First-principles data

crystal & symmetry & functional & conventional cell volume (Z = 2) [Å³] \\
\hline
W2Sn3Se10 & C2/m & r2SCAN+rVV10 & 740.4 \\